Calculated properties

| crystal | space group | case | method | remark | result |
|---|---|---|---|---|---|
| Na$_2$SrPuF$_8$ | I-4m2 | - | r2SCAN meta-GGA | - | Pu–F nearest-neighbor distance 2.27 Å; Na–F nearest-neighbor distance 2.44 Å; Sr–F nearest-neighbor distance 2.46 Å |
| NiAg$_4$Al$_5$ | Pm | - | HSE06 hybrid DFT | - | density of states N(E) averaged over approximately E$_F$ ± 0.4 eV 0.209 states/eV per atom |
| R-3c Ga2O3(0001) on P-3c1 Mg4Nb2O9(0001) | - | - | r2SCAN+rVV10 with HSE06 band edges | - | valence band lineup (Ga$_2$O$_3$ measured from Mg$_4$Nb$_2$O$_9$) 0.406 eV; conduction band lineup (Ga$_2$O$_3$ measured from Mg$_4$Nb$_2$O$_9$) -0.206 eV |
| Cs$_2$AgHgCl$_6$ | I4/mmm | - | r2SCAN+rVV10 | - | calculated band gap 0.2 eV |
| LiNbO3-type ZnSnO$_3$ | R3c | - | DFT (PBEsol) | - | electron effective mass m* 0.19 m₀ |
| TiCr$_2$Ni$_9$ | P4/mmm | - | r2SCAN meta-GGA | - | unscreened plasma energy of the conduction electrons 3.13 eV; minimum principal-axis bare plasma energy ħω_p,min 2.43 eV; energy of the lowest plasmon mode 10.85 eV; fraction of incident sunlight absorbed by an opaque specimen 35 %; visible light transmittance of a 10 nm film 11 %; energy width ΔE of the hyperbolic window 0.00 eV |
| Zr2Pd2Au | Cmcm | - | r2SCAN meta-GGA | - | unscreened plasma energy of the conduction electrons 3.38 eV; minimum principal-axis bare plasma energy ħω_p,min 3.31 eV; energy of the lowest plasmon mode 11.86 eV; fraction of incident sunlight absorbed by an opaque specimen 49 %; visible light transmittance of a 10 nm film 33 %; energy width ΔE of the hyperbolic window 0.00 eV |
| CaO$_2$ | Immm | - | r2SCAN meta-GGA | - | V$_{zz}$(Ca) 1.46 ×10²¹ V/m²; η$_Q$(Ca) 0.91; unsigned quadrupole coupling constant (QCC) of Ca 1.44 MHz; highest Ca NQR frequency 0.280 MHz; V$_{zz}$(O) 30.2 ×10²¹ V/m²; η$_Q$(O) 0.07 |
| Ca$_3$IrO$_6$ | P2$_1$/c | evaluated at temperature T = 600 K | r2SCAN meta-GGA | - | ω at 50% κ$_{ph}$ accumulation (100 nm grains) 69 cm-1; ω at 90% κ$_{ph}$ accumulation (100 nm grains) 255 cm-1 |
| SrCa$_2$Cu$_2$Ge$_2$ | R-3m | - | r2SCAN meta-GGA | - | atomic volume 23 Å³ per atom |
| LaCdTl | P6$_3$/mmc | - | r2SCAN meta-GGA | - | bulk modulus K 54 GPa |
| Ca$_3$SbBO$_3$ | P6$_3$/mmc | - | r2SCAN meta-GGA | - | electron polaron coupling constant α 2.00; E$_b$ (electron polaron) 86 meV; polaronic electron mass 1.1 m₀; hole Fröhlich parameter α$_h$ 2.45; polaron binding energy E$_p$ (holes) 106 meV; polaron mass for holes 2.6 m₀ |
| CaMg(SO$_4$)$_2$ | P-3m1 | - | r2SCAN meta-GGA | - | formation enthalpy -2.2 eV per atom |
| Hf$_2$CN | R-3m | - | r2SCAN meta-GGA | - | free-carrier plasma frequency 6.78 eV; r.m.s. Fermi speed 9.70 ×10⁵ m/s; ρ$_0$ × λ 10.8 ×10⁻¹⁶ Ω m²; minimum plasma frequency 6.60 eV; ω$_p$,max 6.86 eV; resistivity × MFP along the best axis 10.6 ×10⁻¹⁶ Ω m² |
| SrPt$_2$GaAl | I-4m2 | Au$_{\mathrm{Pt}}$, substituted fraction x = 1/10 | HSE06 hybrid DFT | - | substitution energy E$_{sub}$ 1.0 eV |
| BaTa2O6 | C2/m | - | DFT (PBEsol) | - | orientationally averaged effective hole mass (harmonic average) 1.256 m₀; Hill shear modulus 44.35 GPa; Young's modulus (Voigt–Reuss–Hill average) 114.8 GPa; Voigt-Reuss-Hill Poisson ratio ν$_{VRH}$ 0.294; longitudinal wave velocity of the polycrystalline aggregate 4.631 km/s |
| Pt$_6$Cu$_2$Al | P4$_2$/mnm | - | r2SCAN meta-GGA | - | real part ε$_1$ of the complex permittivity for 633 nm light -14; imaginary part of the dielectric function at 633 nm 23 |
| Fe$_2$AsP$_3$ | Pm | - | r2SCAN meta-GGA | - | NLO coefficient d$_{powder}$ 53.5 pm/V; largest nonlinear optical coefficient d with fundamental and second harmonic polarised in the same direction 112 pm/V; Miller's rule coefficient Δ 0.009 pm/V |
| thortveitite-type Co$_2$As$_2$O$_7$ | - | - | r2SCAN+U | - | average Bader volume of Co 10.1 Å3; average Bader volume of As 7.1 Å3; average Bader volume of O 13.9 Å3 |
| Te$_2$Se | P6$_3$mc | - | G₀W₀@r2SCAN (with r2SCAN's spin-orbit coupling added) | - | calculated min. direct gap (G0W0, incl. SOC) 0.45 eV; calculated offset of the smallest direct gap above the band gap in G0W0 with SOC 0.08 eV |
| Mg$_2$TeS | R3m | - | r2SCAN+rVV10 | - | ratio of bulk to shear moduli (K/G) 2.85; v$_l$ 4.67 km/s; transverse wave speed c$_T$ 2.28 km/s; v$_m$ 2.56 km/s; T$_{Debye}$ 252 K; minimum lattice thermal conductivity 0.56 W/m-K |
| AgCdAlTe3 | Cm | - | HSE06 hybrid DFT | - | calculated band gap 1.3 eV |
| Ce$_2$Ge$_3$O$_9$ | P-1 | - | HSE06 hybrid DFT | - | largest sphere-integrated Ce moment magnitude 0.94 μB |
| Sr$_3$YCoO$_6$ | R-3c | - | r2SCAN+U | - | ratio of bulk to shear moduli (K/G) 1.66; v$_l$ 6.29 km/s; transverse wave speed c$_T$ 3.64 km/s; v$_m$ 4.04 km/s; T$_{Debye}$ 503 K; minimum lattice thermal conductivity 1.3 W/m-K |
| EuIrSn$_2$ | Cmcm | (010) facet, film thickness 16.5 Å | HISS | - | net magnetization 1.8 μB/atom |
| Sr4Pd4Si | P42/n | - | r2SCAN meta-GGA | - | real part ε$_1$ of the complex permittivity for 633 nm light -4.4; imaginary part of the dielectric function at 633 nm 11 |
| Ti$_2$TaC | P6$_3$/mmc | external pressure of 10 GPa | MGGAC | - | density of states N(E) averaged over approximately E$_F$ ± 0.2 eV 0.768 states/eV per atom |
| VCoSi on SiGe(110) | - | - | r2SCAN with HSE06 band edges | this method failed its lab check | n-SBH 0.63 eV; p-SBH 0.40 eV |
| WMo$_3$Te$_2$Se$_6$ | P-6m2 | - | r2SCAN+rVV10 | - | average Bader charge of W 0.67 e; average Bader charge of Mo 1.08 e; average Bader charge of Te -0.32 e; average Bader charge of Se -0.55 e |
| TiNbAl$_2$ | P4/mmm | - | HISS | - | density of states N(E) averaged over approximately E$_F$ ± 0.4 eV 0.422 states/eV per atom |
| Mg$_3$Pt$_2$Al$_4$ | C2/m | - | BEEF-vdW | - | density of states N(E) averaged over approximately E$_F$ ± 0.2 eV 0.304 states/eV per atom |
| BaTh2S5 | P2_1/c, monoclinic | - | r2SCAN+rVV10 | - | 5p orbital population per Ba atom (occupied states) 6.0; mean energy of the filled barium 5p states measured from the valence band edge -12.17 eV; 6d orbital population per Th atom (occupied states) 2.2; 5f orbital population per Th atom (occupied states) 0.6; mean energy of the filled thorium 5f states measured from the valence band edge -1.59 eV; 3p orbital population per S atom (occupied states) 4.7 |